First-principles data

At the DFT (PBE) level, NbSn2O6 (P-3m1) shows a unit cell volume of 101.7 Å³, a number of atoms in the cell of 9 and a volume per atom of 11.30 Å³. According to DFT (PBEsol), Al5PAs4 (I-4, no. 82) has a conventional cell volume of 448.0 Å³, a number of formula units Z of 2 and a volume per atom of 22.40 Å³. According to r2SCAN meta-GGA, niobium germanium carbide MAX phase has a cell volume V (Z = 2) of 114.8 Å³ and a volume per atom of 14.35 Å³. At the DFT (PBEsol) level, thortveitite-type magnesium diarsenate shows a unit cell volume (22 atoms) of 261.4 Å³. At the DFT (PBEsol) level, NiV2MoO6 (R3, no. 146) (remark: not the ground state) shows a unit-cell volume (hexagonal axes) of 288.5 Å³ and a number of formula units Z of 3. According to r2SCAN+U, CoVO4 (P-1) has a cell volume (Z = 2) of 109.4 Å³. According to PET-OMat-S (machine-learned potential), CaMgTa2N4 (I-4m2, no. 119) has a unit cell volume (16 atoms) of 179.1 Å³ and a volume per atom of 11.20 Å³. At the r2SCAN+rVV10 level, BiPdO2Cl (I4mm, no. 107) shows a cell volume V (Z = 2) of 163.5 Å³ and a volume per atom of 16.35 Å³. According to r2SCAN+U, NaGaV2Cl6 (P312) has a unit cell volume (10 atoms) of 238.6 Å³. According to PET-OMAD-S (machine-learned potential), CaAu3Sn3 (P21/m, no. 11) (remark: doubtful: it relaxed to a cell whose proportions differ from the given one's by over 8%) has a conventional cell volume of 318.2 Å³, a number of atoms in the cell of 14 and a volume per atom of 22.73 Å³. According to DFT (PBEsol), MgBr2 (magnesium dibromide) (P42/mnm, no. 136) has a unit-cell volume (Z = 2) of 157.6 Å³ and a volume per atom of 26.27 Å³. According to r2SCAN+rVV10, C17H9ClO3 (P-1) has a unit cell volume of 642.0 Å³ and a number of formula units Z of 2. At the DFT (PBEsol) level, Cu2Au2Sn (P3m1, no. 156) shows a cell volume (Z = 1) of 84.23 Å³ and a volume per atom of 16.85 Å³. According to PET-OMat-S (machine-learned potential), TaMnPt2 (Fmmm, no. 69) has a unit cell volume (16 atoms) of 244.1 Å³. According to r2SCAN meta-GGA, Mg6SiAl (P4/mmm) has a conventional cell volume of 158.9 Å³ and a number of atoms in the cell of 8. At the MACE-MPA-0+D3(BJ) (machine-learned potential) level, rock-salt NaF (Fm-3m) shows a unit cell volume of 100.4 Å³ and a number of atoms in the cell of 8.